formula  method  remark  result
orthorhombic WP2(111) on top of cubic AuZn(111)  r²SCAN+rVV10  -  work of interfacial separation 1.93 J m-2; shortest nearest-neighbour distance across the interface 2.37 Å; contact potential 0.213 eV
tetragonal Pt2Si(100) on top of tetragonal SnO(001)  r²SCAN+rVV10  this method failed a lab check: work of separation  work of interfacial separation 1.44 J m-2
Imma BaAg2(112) on Pbcn Rh2S3(010)  r²SCAN+rVV10  this method failed a lab check: work of separation  work of interfacial separation 1.94 J m-2
tetragonal BaSe3(100) on top of cubic BaF2(111)  r²SCAN+rVV10  -  work of interfacial separation 0.534 J m-2; shortest nearest-neighbour distance across the interface 2.51 Å; interface dipole 0.959 eV
rhombohedral MnTiO3(01-12) on top of hexagonal AlN(11-20)  r²SCAN+rVV10  -  work of interfacial separation 3.26 J m-2; shortest nearest-neighbour distance across the interface 1.77 Å; interface dipole -0.16 eV
rhombohedral NaYS2(0001) on top of cubic CaF2(111)  r²SCAN+rVV10  -  work of interfacial separation 0.454 J m-2; shortest nearest-neighbour distance across the interface 2.39 Å; interface dipole -1.14 eV
orthorhombic SrSi6N8(100) on top of TiO2(100) [P4_2/mnm]  r²SCAN+rVV10  -  work of interfacial separation 2.98 J m-2; shortest nearest-neighbour distance across the interface 1.62 Å; interface dipole -0.11 eV
monoclinic HfSe3(101) on top of trigonal Si3N4(10-10), fit 2  r²SCAN+rVV10  -  work of interfacial separation 0.900 J m-2; shortest nearest-neighbour distance across the interface 1.93 Å; interface dipole 0.216 eV